Calculated properties

Task: estimate the r²SCAN result for triclinic Au5Al2Sn2 (No. 2).
Answer: convex hull distance ΔE_hull 79 meV/atom, cohesive energy per atom 3.61 eV atom⁻¹, DOS at EF 0.35 per eV per atom, unrenormalised electronic heat capacity coefficient 7.38 mJ/(mol K²), D_calc 11.21 g/cm3 and heat of formation with spin-orbit effects included -0.193 eV atom⁻¹

Q: What does PBEsol+DMFT give for hexagonal Nb2AuC (No. 194)?
A: The Sommerfeld coefficient γ is 5.200 mJ/(mol K²).

Q: What does harmonic phonons in HSE06 (as a correction to r2SCAN's) give for tetragonal Al2AsP (No. 115)?
A: The CV (298 K, harmonic, HSE06) is 84.8 J/(mol K), the upper-to-lower edge frequency ratio of the lowest phonon band gap (HSE06, 1 if no gap) is 1.17, the highest zone-centre mode wavenumber from HSE06 neglecting LO/TO splitting is 422 1/cm, the largest imaginary phonon frequency (HSE06, given as negative, 0 if none) is 0 1/cm, the lowest ω_opt(Γ) from HSE06 (< 0 if imaginary) is 129 1/cm and the first moment of the normalized HSE06 phonon DOS is 275 1/cm.

Q: What does r²SCAN give for cubic Ra2PtScO6 (No. 225)?
A: The convex hull distance ΔE_hull is 0.0 meV/atom, the cohesive energy per atom is 5.38 eV atom⁻¹, the DOS at EF is 0.50 per eV per atom, the unrenormalised electronic heat capacity coefficient is 11.8 mJ/(mol K²), the D_calc is 9.29 g/cm3 and the heat of formation with spin-orbit effects included is -2.430 eV atom⁻¹.

Q: What does PBEsol+DMFT give for hexagonal IrCo6Pt (No. 187)?
A: The Sommerfeld coefficient γ is 107.20 mJ/(mol K²).

Q: What does PBEsol+DMFT give for Au3Pd (I4/mmm)?
A: The Sommerfeld coefficient γ is 2.732 mJ/(mol K²).

Task: estimate the r²SCAN result for cubic La12Co6Zn (No. 204).
Answer: convex hull distance ΔE_hull 72 meV/atom, cohesive energy per atom 4.07 eV atom⁻¹, DOS at EF 0.85 per eV per atom, unrenormalised electronic heat capacity coefficient 38.2 mJ/(mol K²) and D_calc 6.65 g/cm3

Q: What does PBEsol+DMFT give for C54 titanium disilicide (TiSi2)?
A: The Sommerfeld coefficient γ is 2.889 mJ/(mol K²).
In experiments on TiSi2 (Fddd), the Sommerfeld coefficient is 3.36 mJ/(mol K²) (face-centred orthorhombic, single crystal, low-temperature heat capacity).

Q: What does r²SCAN give for VFeCo (I4mm)?
A: The convex hull distance ΔE_hull is 83 meV/atom, the cohesive energy per atom is 4.79 eV atom⁻¹, the DOS at EF is 0.77 per eV per atom, the unrenormalised electronic heat capacity coefficient is 5.46 mJ/(mol K²) and the D_calc is 7.64 g/cm3.

Q: What does r²SCAN give for monoclinic VAgGa (No. 11)?
A: The convex hull distance ΔE_hull is 71 meV/atom, the cohesive energy per atom is 3.59 eV atom⁻¹, the DOS at EF is 0.31 per eV per atom, the unrenormalised electronic heat capacity coefficient is 2.19 mJ/(mol K²) and the D_calc is 8.18 g/cm3.

Task: estimate the PBEsol+DMFT result for tetragonal V3Mn2Co (No. 123).
Answer: Sommerfeld coefficient γ 37.248 mJ/(mol K²)

Q: What does r²SCAN give for tetragonal Pt7ZnGe2Bi2 (No. 139)?
A: The convex hull distance ΔE_hull is 89 meV/atom, the cohesive energy per atom is 4.79 eV atom⁻¹, the DOS at EF is 0.49 per eV per atom, the unrenormalised electronic heat capacity coefficient is 13.8 mJ/(mol K²), the D_calc is 14.16 g/cm3 and the heat of formation with spin-orbit effects included is -0.272 eV atom⁻¹.